DFT results

1. BaSr2As2 (P-3m1), electrons: r2SCAN + SOC S (900 K, doping 1e+18 cm⁻³) -708 uV/K, S (900 K, doping 1e+19 cm⁻³) -510 uV/K, S (900 K, doping 1e+20 cm⁻³) -315 uV/K, S (900 K, doping 1e+21 cm⁻³) -135 uV/K
2. tetragonal MnFe$_2$Co$_3$ (P4/mmm): OFR2 E$_f$ -0.13 eV/atom